crystal & symmetry & theory & remark & energy relative to the F-43m order [meV/atom] \\
\hline
tetragonal InCuAuNi & No. 93 & LDA (VWN) & doubtful: it includes the strain energy of another functional's geometry & -1.037 \\